DFT results

Crystal, Space group, Functional, Remark, Result
gadolinium bismuth molybdenum oxide (Gd3BiMo6O24), P1, DFT-r2SCAN, the magnetic order is undecided, total moment μ_tot 21.00 μB per formula unit
C16H14MnN8, P21/c, r2SCAN+rVV10, -, net moment 0.00 μB/formula unit
MnCoPtAu, Pmmm, HSEsol, "not the ground state; doubtful: the run may have ended in a false, metastable or unconverged electronic or spin state", net moment 2.04 μB/formula unit
strontium thallium bromide (Sr7Tl6Br2), I4/mmm, DFT-r2SCAN, -, net magnetic moment 0.00 μB/formula unit
CoAg3 intermetallic, Pm-3m, r2SCAN+SOC, doubtful; another spin order may be lower, net magnetic moment 1.98 μB/formula unit
rubidium manganese chloride (Rb3MnCl5), I4/mcm, HISS, other calculations of this phase find no net moment, magnetic moment per formula unit 5.00 μB
L21 TiMnRh2, -, DFT-r2SCAN, -, net moment per formula unit 4.93 μB
calcium aluminum carbide (CaAl2C2), P-3m1, DFT-r2SCAN, -, total magnetic moment 0.00 μB per formula unit
B6 Ba2 Ir3 Os3 Sr1, Cmme, DFT-r2SCAN, -, magnetic moment 0.00 μB per formula unit
palladium gallium sulfide (PdGaS3), Pbam, r2SCAN+rVV10, -, net moment per formula unit 0.00 μB
vanadium titanium germanide (V3Ti2Ge3), P6_3/mcm, revTPSS, another spin order may be lower, net moment 2.82 μB/formula unit
niobium nickel arsenide (Nb5Ni4As4), I4/m, DFT-PBE, -, total magnetic moment 0.00 μB per formula unit
titanium indium boride (Ti2InB2), P-6m2, DFT-r2SCAN, -, net magnetic moment 0.00 μB/formula unit
As1 N1 Pb1 V1, P3m1, DFT-PBE, another spin order may be lower, net magnetic moment 1.09 μB per formula unit
CrFe5Al2 intermetallic, I4/mmm, DFT-r2SCAN, doubtful: it relaxed to a cell whose proportions differ from the given one's by over 8%, magnetic moment 12.15 μB/formula unit
Mg6Pd3Sn intermetallic, P4/mmm, DFT-r2SCAN, -, magnetic moment 0.00 μB per formula unit
NiSO4, Cmcm, rev-vdW-DF2, in its own antiferromagnetic order, magnetic moment 0.00 μB/formula unit
Cl1 Gd1 Pd15 Se31, P1, r2SCAN+rVV10, the magnetic order is undecided, total moment μ_tot 7.00 μB per formula unit
Ca2 O1 Sb2 Sr2, I4/mmm, r2SCAN+rVV10, -, total spin moment 0.00 μB per formula unit
PbFCl-type BiOBr, -, HSE06+D3, -, magnetic moment 0.00 μB/formula unit
Np1 O1 Te1, P4/nmm, DFT-r2SCAN, the magnetic order is undecided, net magnetic moment 0.00 μB/formula unit
Rb2Ni(H2P2O7)2·2H2O, P-1, r2SCAN+U, -, total moment μ_tot 2.00 μB per formula unit
FeCoSn4 intermetallic, I422, DFT-HSE06, other calculations of this phase find no net moment, total magnetic moment 3.66 μB/formula unit
L12 CrPt3, -, rev-vdW-DF2, -, net moment per formula unit 2.65 μB
niobium tungsten titanium oxide (NbWTiO9), P3m1, optB86b-vdW, -, total magnetization per formula unit 0.00 μ_B
ScTiSbO6, P42nm, r2SCAN+rVV10, -, magnetic moment 0.00 μB per formula unit
Mo3BN5, P-1, DFT-r2SCAN, -, magnetic moment per formula unit 0.00 μB
Ag1 As2 Ga3 Se2, P-4m2, DFT-HSE06, -, total magnetic moment 0.00 μB per formula unit
potassium iron aluminum fluoride (K2FeAlF7), Imma, PBE+U, -, net moment per formula unit 0.00 μB
CoFeSc2AlO7, P63mc, r2SCAN+U, -, total magnetic moment 0.00 μB/formula unit
B2 VFe, -, SCAN, doubtful, magnetic moment 0.64 μB/formula unit
CdBe3Se4, P21, r2SCAN+rVV10, -, total spin moment per formula unit 0.00 μB